First-principles data

monoclinic Ca4Pd4Si3 (space group C2/c); PBEsol; superconducting energy gap 0.022 meV; London penetration length 88 nm; superconducting coherence length 2500 nm; electronic heat capacity coefficient renormalised by electron-phonon coupling 14 mJ/(K² mol of formula units); total DOS at the Fermi level (both spins) 0.41 per eV per atom; Drude plasma energy 2.6 eV